First-principles data

BaAsS3 (C2/m) / r2SCAN+rVV10 / magnetic moment 0.00 μB/formula unit